Simulation summary

Crystal & Space group & Functional & Remark & Total spin moment [μB/formula unit] \\
\hline
actinium zirconium niobium oxide (AcZrNbO$_6$) & C2/m, No. 12 & PBE0 & - & 0.00 \\
Be2MnCo & Fm-3m & PBE & - & 3.01 \\
thallium titanium oxide (Tl$_2$TiO$_3$) & Pnma, No. 62 & r2SCAN+rVV10 & - & 0.00 \\
GeNbO$_4$ & Pc, No. 7 & r²SCAN & - & 0.00 \\
Hf2Zr2Co2In5 & P2/m & r²SCAN & - & 0.00 \\
intermetallic RhPb$_4$ & I422, No. 97 & r²SCAN & - & 0.00 \\
Cs$_2$LiSbS$_4$ & C2, No. 5 & r²SCAN & - & 0.00 \\
sodium chromium oxide (NaCr$_2$O$_4$) & Fd$\bar{3}$m, No. 227 & r²SCAN & - & 5.00 \\
europium aluminum silicide (EuAl$_2$Si$_2$) & P$\bar{3}$m1, No. 164 & PBE & - & 6.87 \\
mercury cadmium zinc oxide (HgCd$_2$ZnO$_4$) & P3m1, No. 156 & r²SCAN & - & 0.00 \\
nickel aluminum carbide (Ni$_{12}$Al$_4$C) & P4/mmm, No. 123 & PBE & - & 0.66 \\
intermetallic LiZrPt$_2$ & Fm$\bar{3}$m, No. 225 & r²SCAN & - & 0.00 \\
TiCu2P & I41/amd & r²SCAN & - & 0.00 \\
orthorhombic Y$_2$W$_3$O$_{12}$ & Pbcn, No. 60 & r²SCAN & - & 0.00 \\
ThMnNi4 & P63mc & r²SCAN & - & 5.26 \\
tetragonal Fe$_3$B & I$\bar{4}$, No. 82 & r²SCAN & - & 7.29 \\
intermetallic Er$_2$Ru$_2$Sn & C2/c, No. 15 & r²SCAN & 4f moments left out & 0.00 \\
VO$_2$(R) & - & revPBE & - & 1.00 \\
intermetallic Hf$_2$Ni$_2$Sn & P$\bar{3}$m1, No. 164 & r²SCAN & - & 0.00 \\
iron phosphide (Fe$_2$P) & P$\bar{6}$2m, No. 189 & PBE & - & 2.96 \\
nickel indium antimonide (Ni$_2$InSb$_3$) & P2$_1$, No. 4 & r2SCAN+rVV10 & - & 0.00 \\
indium aluminum nitride (In$_2$AlN$_3$) & Cmc2$_1$, No. 36 & r2SCANh & - & 0.00 \\
KAgBi2Se4 & Imma & r²SCAN & - & 0.00 \\
PrNb3O9 & Pna21 & r²SCAN & 4f moments left out & 0.00 \\
niobium iron aluminum carbide (Nb$_3$FeAl$_2$C) & Fd$\bar{3}$m, No. 227 & PBE & - & 0.00 \\
USCl$_3$ & Imma, No. 74 & r2SCAN+rVV10 & - & 0.00 \\
intermetallic CsNaCd$_2$ & R3m, No. 160 & vdW-DF3-opt2 & - & 0.00 \\
HfVF6 & Fm-3m & PBEsol+SOC & other calculations of this phase find no net moment & 3.00 \\
magnesium iron oxide (MgFeO$_3$) & R$\bar{3}$, No. 148 & r²SCAN & other calculations of this phase find no net moment & 2.0 \\
Cu2RhBr6 & C2/m & r2SCAN+U+rVV10 & - & 1.00 \\
Ba6Y2Ga4O15 & P2/c & HSE06 & - & 0.00 \\
intermetallic Co$_2$Pt$_3$Cu$_2$ & R3m, No. 160 & rMS-RPBEl & another spin order may be lower & 4.29 \\